Computed values

formula, symmetry, theory, result
intermetallic LaAg5, "P6/mmm, #191", MACE-MPA-0 (machine-learned potential), cell volume V 131.9 Å³; number of atoms in the cell 6
rock-salt yttrium monosulphide, -, PET-OMat-S (machine-learned potential), cell volume (Z = 4) 168.8 Å³; volume per atom 21.10 Å³
L12 FePt3, Pm-3m, HSE06+D3, conventional cell volume 56.80 Å³; number of atoms in the cell 4; volume per atom 14.20 Å³
Pb4S2SeTe, P4mm, GGA-PBEsol, cell volume (8 atoms) 228.7 Å³; volume per atom 28.59 Å³
BaMnRhAsP, "C2221, #20", PET-OMat-S (machine-learned potential), unit cell volume (Z = 4) 411.0 Å³
titanium germanide (TiGe), "R-3m, #166", rev-vdW-DF2, volume of the unit cell (hexagonal axes) 223.7 Å³; number of atoms in the cell 12; volume per atom 18.64 Å³
intermetallic Au4Al5Ga3, "P-43m, #215", GGA-PBEsol, volume of the conventional unit cell 218.8 Å³; number of formula units Z 1; volume per atom 18.23 Å³
Ag2HfBr5I, I4mm, rev-vdW-DF2, cell volume (Z = 2) 640.5 Å³
iron tetrapolyvanadate, "P-1, #2", r2SCAN+U, volume of the conventional unit cell 349.0 Å³; number of atoms in the cell 19; volume per atom 18.37 Å³
platinum telluride (Pt4Te7), "P3m1, #156", r2SCAN+rVV10, unit cell volume 296.6 Å³; number of formula units Z 1
r-boron monosulfide, "R-3m, #166", rev-vdW-DF2, "volume of the unit cell (hexagonal axes, Z = 6) 164.1 Å³"
cobalt hafnium tantalum silicide (Co4HfTaSi4), "Cmmm, #65", RPBE, conventional cell volume 266.3 Å³; number of formula units Z 2
BaMgTeSe, "Pm, #6", PBEsol+D3(BJ), volume of the conventional unit cell (Z = 2) 227.9 Å³
rock-salt TiN, Fm-3m, GGA-PBEsol, volume of the conventional unit cell 74.32 Å³; number of formula units Z 4; volume per atom 9.290 Å³
sodium actinium vanadium oxide (Na2Ac2V3O10), "I4mm, #107", r2SCAN+U, unit cell volume 416.5 Å³; number of formula units Z 2
SnGe3Se4, R3m, r2SCAN+rVV10, cell volume (hexagonal axes) 577.2 Å³; number of formula units Z 3
yttrium tantalum nitride (YTa2N4), "Pnma, #62", r²SCAN, cell volume (28 atoms) 328.2 Å³
intermetallic K2CaCdBi2, "P-4m2, #115", GGA-PBEsol, unit-cell volume 212.0 Å³; number of atoms in the cell 6; volume per atom 35.33 Å³
intermetallic Nb2CoAl, "F-43m, #216", PW91, unit cell volume (16 atoms) 249.6 Å³
C12H8CuN6O7, "C2/c, #15", r2SCAN+rVV10, unit cell volume (136 atoms) 1395 Å³
rhodium indium carbide (Rh3InC), "Pm-3m, #221", r²SCAN, unit cell volume (5 atoms) 68.05 Å³
KF, Fm-3m, WC, cell volume V 151.5 Å³; number of atoms in the cell 8
TiMoS2Se2, "P3m1, #156", DFT-LDA, unit cell volume 111.9 Å³; number of atoms in the cell 6
In4AlAsBi4, R3m, SOGGA, "volume of the unit cell (hexagonal axes, Z = 3) 1029 Å³; volume per atom 34.31 Å³"
calcium cadmium bismuth antimonide (Ca3Cd6BiSb2), "C2/m, #12", HSE, unit cell volume (Z = 2) 621.7 Å³; volume per atom 25.90 Å³
Cu6SnWSe4S4, Imm2, PET-OMat-S (machine-learned potential), unit cell volume (32 atoms) 688.0 Å³
lanthanum nickel germanide (LaNi2Ge2), "I4/mmm, #139", HSE, unit-cell volume (Z = 2) 172.5 Å³
intermetallic Hf3Zn2CdGa6, "C2/m, #12", GGA-PBEsol, unit cell volume (Z = 2) 396.0 Å³
CrNbMo2C2, P3m1, GGA-PBEsol, cell volume (6 atoms) 71.95 Å³
InMnGaF6, P312, HSE, unit cell volume (9 atoms) 154.2 Å³; volume per atom 17.14 Å³
aluminium arsenide, -, OFR2, unit cell volume 181.7 Å³; number of formula units Z 4
intermetallic Cr2RhCo, "Fm-3m, #225", GGA-PBEsol, unit-cell volume 195.5 Å³; number of atoms in the cell 16; volume per atom 12.22 Å³